compound; symmetry; functional; result
CuO2SeSr2; P4/mmm; HSE; calculated band gap 0.00 eV
ordered LaRh2Ge0.5Si1.5; P-4m2; r²SCAN; formation energy -1.05 eV per atom